Computed values

r²SCAN predicts that Y2AsS (R-3m) has a minimum over directions of the r2SCAN phonon-limited resistivity ρ at 300 K of 16.41 uOhm cm, a r2SCAN electrical resistivity anisotropy ratio (max/min) of 1.15, a r2SCAN electron-phonon resistivity at 77 K in the Ziman approximation of 2.54 uOhm cm, a r2SCAN phonon-limited TCR at 300 K of 0.37 % per K, a Drude relaxation time at 300 K (r2SCAN) of 10.9 fs and an unscreened plasma frequency ω$_{p}$ from the r²SCAN functional of 5.00 eV.

r²SCAN gives YCuSn (P6$_{3}$mc, No. 186) a minimum over directions of the r2SCAN phonon-limited resistivity ρ at 300 K of 19.54 uOhm cm, a r2SCAN electrical resistivity anisotropy ratio (max/min) of 3.01, a r2SCAN electron-phonon resistivity at 77 K in the Ziman approximation of 4.24 uOhm cm, a r2SCAN phonon-limited TCR at 300 K of 0.36 % per K, a Drude relaxation time at 300 K (r2SCAN) of 52.2 fs and an unscreened plasma frequency ω$_{p}$ from the r²SCAN functional of 1.93 eV.

r²SCAN predicts that L12 zirconium trialuminide has a minimum over directions of the r2SCAN phonon-limited resistivity ρ at 300 K of 9.93 uOhm cm, a r2SCAN electrical resistivity anisotropy ratio (max/min) of 1, a r2SCAN electron-phonon resistivity at 77 K in the Ziman approximation of 1.02 uOhm cm, a r2SCAN phonon-limited TCR at 300 K of 0.39 % per K, a Drude relaxation time at 300 K (r2SCAN) of 10.6 fs and an unscreened plasma frequency ω$_{p}$ from the r²SCAN functional of 6.81 eV.

r²SCAN predicts that WGaAl4 (P6322) has a minimum over directions of the r2SCAN phonon-limited resistivity ρ at 300 K of 9.86 uOhm cm, a r2SCAN electrical resistivity anisotropy ratio (max/min) of 1.59, a r2SCAN electron-phonon resistivity at 77 K in the Ziman approximation of 1.31 uOhm cm, a r2SCAN phonon-limited TCR at 300 K of 0.389 % per K, a Drude relaxation time at 300 K (r2SCAN) of 27.5 fs and an unscreened plasma frequency ω$_{p}$ from the r²SCAN functional of 3.97 eV.

r²SCAN gives Ti$_{2}$AlC MAX phase a minimum over directions of the r2SCAN phonon-limited resistivity ρ at 300 K of 8.45 uOhm cm, a r2SCAN electrical resistivity anisotropy ratio (max/min) of 3.92, a r2SCAN electron-phonon resistivity at 77 K in the Ziman approximation of 0.66 uOhm cm, a r2SCAN phonon-limited TCR at 300 K of 0.449 % per K, a Drude relaxation time at 300 K of 27.8 fs and an unscreened plasma frequency ω$_{p}$ from the r²SCAN functional of 3.95 eV.

r²SCAN predicts that Sc3SnC (Pm-3m) has a minimum over directions of the r2SCAN phonon-limited resistivity ρ at 300 K of 25.50 uOhm cm, a r2SCAN electrical resistivity anisotropy ratio (max/min) of 1, a r2SCAN electron-phonon resistivity at 77 K in the Ziman approximation of 2.27 uOhm cm, a r2SCAN phonon-limited TCR at 300 K of 0.41 % per K, a Drude relaxation time at 300 K (r2SCAN) of 21.2 fs and an unscreened plasma frequency ω$_{p}$ from the r²SCAN functional of 3.01 eV.

r²SCAN predicts that Pd$_{4}$Cu$_{3}$In (P4/mmm, No. 123) has a minimum over directions of the r2SCAN phonon-limited resistivity ρ at 300 K of 2.89 uOhm cm, a r2SCAN electrical resistivity anisotropy ratio (max/min) of 1.18, a r2SCAN electron-phonon resistivity at 77 K in the Ziman approximation of 0.60 uOhm cm, a r2SCAN phonon-limited TCR at 300 K of 0.352 % per K, a Drude relaxation time at 300 K of 40.0 fs and an unscreened plasma frequency ω$_{p}$ from the r²SCAN functional of 6.17 eV.

r²SCAN predicts that LaRuSiH (P4/nmm, No. 129) has a minimum over directions of the r2SCAN phonon-limited resistivity ρ at 300 K of 42.12 uOhm cm, a r2SCAN electrical resistivity anisotropy ratio (max/min) of 1.27, a r2SCAN electron-phonon resistivity at 77 K in the Ziman approximation of 7.06 uOhm cm, a phonon-limited TCR at 300 K of 0.386 % per K, a Drude relaxation time at 300 K (r2SCAN) of 15.7 fs and an unscreened plasma frequency ω$_{p}$ from the r²SCAN functional of 2.62 eV.

r²SCAN gives KRh$_{2}$Sb$_{2}$ (I4/mmm, No. 139) a minimum over directions of the r2SCAN phonon-limited resistivity ρ at 300 K of 23.94 uOhm cm, a r2SCAN electrical resistivity anisotropy ratio (max/min) of 4.19, a r2SCAN electron-phonon resistivity at 77 K in the Ziman approximation of 6.37 uOhm cm, a r2SCAN phonon-limited TCR at 300 K of 0.348 % per K, a Drude relaxation time at 300 K (r2SCAN) of 14.7 fs and an unscreened plasma frequency ω$_{p}$ from the r²SCAN functional of 3.22 eV.

r²SCAN gives Mg$_{2}$Rh (I4/mmm, No. 139) a minimum over directions of the r2SCAN phonon-limited resistivity ρ at 300 K of 4.96 uOhm cm, a r2SCAN electrical resistivity anisotropy ratio (max/min) of 1.4, a phonon-limited electrical resistivity at 77 K from the Ziman formula of 0.94 uOhm cm, a r2SCAN phonon-limited TCR at 300 K of 0.37 % per K, a Drude relaxation time at 300 K (r2SCAN) of 25.8 fs and an unscreened plasma frequency ω$_{p}$ from the r²SCAN functional of 5.56 eV.

r²SCAN gives Nb$_{2}$BAs (P6$_{3}$/mmc, No. 194) a minimum over directions of the r2SCAN phonon-limited resistivity ρ at 300 K of 20.33 uOhm cm, a r2SCAN electrical resistivity anisotropy ratio (max/min) of 2.21, a r2SCAN electron-phonon resistivity at 77 K in the Ziman approximation of 2.96 uOhm cm, a r2SCAN phonon-limited TCR at 300 K of 0.43 % per K, a Drude relaxation time at 300 K (r2SCAN) of 15.8 fs and an unscreened plasma frequency ω$_{p}$ from the r²SCAN functional of 3.11 eV.

r²SCAN predicts that YRhH (P4/mmm, No. 123) has a minimum over directions of the r2SCAN phonon-limited resistivity ρ at 300 K of 6.07 uOhm cm, a r2SCAN electrical resistivity anisotropy ratio (max/min) of 2.1, a r2SCAN electron-phonon resistivity at 77 K in the Ziman approximation of 1.80 uOhm cm, a r2SCAN phonon-limited TCR at 300 K of 0.391 % per K, a Drude relaxation time at 300 K of 16.2 fs and an unscreened plasma frequency ω$_{p}$ from the r²SCAN functional of 5.68 eV.